First-principles data

| compound | symmetry | system | theory | result |
|---|---|---|---|---|
| In3GaSb4 | P-43m | (100) surface, terminated by half a layer of In, with 2 Sb beneath, from the bulk band edges | DFT-HSE06 | surface ionization energy 4.52 eV |
| Ca2BiInO6 | R-3 | - | DFT-r2SCAN | bulk over shear modulus 2.09; longitudinal sound speed 5.77 km/s; transverse sound speed 3.12 km/s; mean sound speed 3.48 km/s; Debye temperature 434 K; minimum lattice thermal conductivity 1.2 W/(m K) |